(001)-oriented RhVO4 surface [Cmcm], top layer a half-occupied layer of Rh, then O
functional: DFT-r2SCAN
outward relaxation of surface Rh atoms relative to the slab center: -0.28 Å

Na4Ni(P2O7)F2 [Imma]
functional: r2SCAN+U
remark: has imaginary modes; without LO-TO splitting
maximum zone-center phonon frequency (no LO-TO splitting): 1189 cm^-1

Ca3TeS2 [P-3m1]
functional: r2SCAN+rVV10 and r2SCAN
Frohlich constant for electrons: 1.31
electron polaron binding energy Ep: 50 meV
polaron mass for electrons: 0.53 mₑ
valence-band Fröhlich constant: 1.67
binding energy E_pol of a hole polaron: 64 meV
effective mass of the hole polaron: 1.0 mₑ

C12H13IN2O4 [P2_1]
functional: r2SCAN+rVV10 shifted to the HSE06 gap
index of refraction at 40° to the a-axis for a wavelength of 589 nm: 1.58
refractive index along the b axis at 589 nm: 1.89
RI at 589 nm (44° from the c axis): 2.08